First-principles data

With PET-OMAD-S (machine-learned potential), we obtain for K$_{2}$ICl in P4/mmm, no. 123 an energy of mixing from KCl and KI in the Fm-3m structure of 46.83 meV/atom.